compound & space group & functional & remark & net magnetic moment per f.u. [μ_B] \\
\hline
AlGaTh & P-6m2 & r2SCAN+rVV10 & - & 0.00 \\
Pb2V2O6F & P1 & PBE+U & - & 0.00 \\
Al3FeRb2 & P4/nmm & r²SCAN & - & 0.00 \\
Mn2IrPtSn2 & P-4m2 & optB88-vdW & doubtful; another spin order may be lower & 6.97 \\
BaSe (barium selenide) & Pm-3m & r2SCAN+rVV10 & - & 0.00 \\
NpY3Cs4Te8 & R-3m & r2SCAN+rVV10 & - & 4.0 \\
SnCuCsS3 & C2/c & r2SCAN+rVV10 & - & 0.00 \\
In2CsTe4 & I422 & r2SCAN+rVV10 & the magnetic order is undecided & 0.90 \\
BiPdAc & P6_3mc & r²SCAN & - & 0.00 \\
Ni2FeMn3 & P4/mmm & r²SCAN & another spin order may be lower & 15.70 \\
HgK2GeS4 & I-42m & r²SCAN & - & 0.00 \\
Mo3Fe5 & Im-3m & PW91 & another spin order may be lower & 9.25 \\
NaCl (sodium chloride) & - & HSE & - & 0.00 \\
Sr4Mn2O7 & C2/m & r²SCAN & - & 0.00 \\
NaBiF4 & P3 & r²SCAN & - & 0.00 \\
EuGe3 & P6_3/mmc & r²SCAN & other calculations of this phase find no net moment & 6.84 \\